Formula  Space group  Functional  Result
NO3CBF4  P-1, No. 2  DFT-HSE06  calculated direct band gap 4.06 eV
Bi3S4  R-3m, No. 166  r2SCAN+rVV10  energy barrier for interlayer sliding 2.19 meV Å⁻²; energy barrier for interlayer sliding at the more resistant gap if two exist 2.19 meV Å⁻²